DFT results

According to RPBE, Sc$_4$ZrN$_5$ [I4/m] has an adsorption energy of N by RPBE of 1.02 eV.
At the RPBE level, a (0 1 0)-oriented surface of vanadium monoxide (VO) [Pmmn] shows an adsorption energy of N by RPBE of -0.41 eV.
According to RPBE, a (10$\bar{1}$0)-oriented surface of θ-tantalum nitride has an adsorption energy of N by RPBE of -1.26 eV.
According to RPBE, a (0 1 0)-oriented surface of ThU$_3$C$_4$ [Cmmm] has an adsorption energy of N by RPBE of -1.50 eV.
At the RPBE level, the (01-18) surface of Ti4C3N [R-3m] shows an adsorption energy of N by RPBE of 0.12 eV.
At the RPBE level, the (11-21) surface of Mn3N [P6322] shows an adsorption energy of N by RPBE of -1.41 eV.
According to RPBE, the (113) surface of CaYHf8C3N7 [P2/m] has an adsorption energy of N by RPBE of 0.02 eV.